Computed values

With r2SCAN, we obtain for antiperovskite Co$_{3}$InN a dip position in the reflection spectrum of 400 nm and a reflectance at the dip of 37 %. With r2SCAN, we obtain for orthorhombic In$_{2}$RuY (Cmcm, #63) a dip position in the reflection spectrum of 740 nm and a reflectance at the dip of 48 %. With r2SCAN, we obtain for monoclinic Ir$_{4}$Ni$_{3}$W$_{2}$ (C2/m, #12) a dip position in the reflection spectrum of 550 nm and a reflectance at the dip of 58 %. With r2SCAN, we obtain for tetragonal La$_{2}$P$_{3}$Pt$_{4}$ (I-4m2, #119) a dip position in the reflection spectrum of 560 nm and a reflectance at the dip of 39 %. With r2SCAN, we obtain for hexagonal AgMg$_{3}$Pt$_{2}$Y$_{3}$ (P-62m, #189) a dip position in the reflection spectrum of 740 nm and a reflectance at the dip of 50 %. With r2SCAN+rVV10, we obtain for monoclinic Ba$_{3}$Bi$_{3}$Ge$_{2}$ (C2/m, #12) a dip position in the reflection spectrum of 570 nm and a reflectance at the dip of 41 %. Calculations on orthorhombic Co$_{5}$Fe$_{3}$ (Fmmm, #69) with r2SCAN yield a dip position in the reflection spectrum of 600 nm and a reflectance at the dip of 53 %. With r2SCAN, we obtain for tetragonal platinum monoxide (P4$_{2}$/mmc, #131) a dip position in the reflection spectrum of 660 nm and a reflectance at the dip of 28 %. With r2SCAN, we obtain for tetragonal InLa$_{2}$Pd$_{4}$Sn$_{3}$ (P-4m2, #115) a dip position in the reflection spectrum of 440 nm and a reflectance at the dip of 30 %. Calculations on orthorhombic AuGaSrZn$_{2}$ (Imm2, #44) with r2SCAN yield a dip position in the reflection spectrum of 580 nm and a reflectance at the dip of 66 %. With r2SCAN, we obtain for hexagonal B$_{4}$Ga$_{3}$Pt$_{9}$ (P-62c, #190) a dip position in the reflection spectrum of 670 nm and a reflectance at the dip of 46 %. With r2SCAN, we obtain for orthorhombic IrMg$_{2}$ (Cmcm, #63) a dip position in the reflection spectrum of 420 nm and a reflectance at the dip of 45 %. With r2SCAN, we obtain for TaCoNi4 (F-43m) a dip position in the reflection spectrum of 460 nm and a reflectance at the dip of 52 %. Calculations on tetragonal CrFe$_{7}$ (I4/mmm, #139) with r2SCAN yield a dip position in the reflection spectrum of 390 nm and a reflectance at the dip of 54 %. With r2SCAN, we obtain for cubic Ga$_{4}$Ru$_{4}$Y$_{3}$ (I-43m, #217) a dip position in the reflection spectrum of 510 nm and a reflectance at the dip of 43 %. Calculations on orthorhombic Hf$_{6}$PdRh$_{5}$ (Immm, #71) with r2SCAN yield a dip position in the reflection spectrum of 480 nm and a reflectance at the dip of 29 %. With r2SCAN, we obtain for tetragonal GeMoV$_{2}$ (P4$_{2}$/mmc, #131) a dip position in the reflection spectrum of 420 nm and a reflectance at the dip of 57 %. Calculations on hexagonal zirconium disilicide (P6$_{2}$22, #180) with r2SCAN yield a dip position in the reflection spectrum of 470 nm and a reflectance at the dip of 50 %. Calculations on L12 Cu$_{3}$Zn with r2SCAN yield a dip position in the reflection spectrum of 420 nm and a reflectance at the dip of 43 %. Calculations on tetragonal Al$_{2}$AuCu$_{2}$PtSc$_{2}$ (P-4m2, #115) with r2SCAN yield a dip position in the reflection spectrum of 420 nm and a reflectance at the dip of 32 %. Calculations on cubic Ag$_{2}$InZr (Fm-3m, #225) with r2SCAN yield a dip position in the reflection spectrum of 440 nm and a reflectance at the dip of 39 %. Calculations on AuRh2S4 (Fd-3m) with r2SCAN yield a dip position in the reflection spectrum of 610 nm and a reflectance at the dip of 40 %. Calculations on hexagonal Ga$_{3}$RuSn$_{2}$Y$_{3}$ (P-62m, #189) with r2SCAN yield a dip position in the reflection spectrum of 630 nm and a reflectance at the dip of 46 %. Calculations on cubic Cu$_{4}$PdSb (F-43m, #216) with r2SCAN yield a dip position in the reflection spectrum of 740 nm and a reflectance at the dip of 61 %.